Computed values

r²SCAN+rVV10 predicts that orthorhombic Br3GeRb in Pna21 has a first-neighbor distance r(Ge–Br) of 2.53 Å and a first-neighbor distance r(Rb–Br) of 3.48 Å.
r2SCAN meta-GGA gives cubic AuS8Zr4 in F-43m a first-neighbor distance r(Au–S) of 2.44 Å and a first-neighbor distance r(Zr–S) of 2.56 Å.
r2SCAN meta-GGA gives hexagonal BCa3N3 in P63/m a first-neighbor distance r(B–N) of 1.53 Å and a first-neighbor distance r(Ca–N) of 2.29 Å.
r2SCAN meta-GGA gives orthorhombic CrInMgS4 in Imma a first-neighbor distance r(Mg–S) of 2.43 Å, a first-neighbor distance r(Cr–S) of 2.44 Å and a first-neighbor distance r(In–S) of 2.59 Å.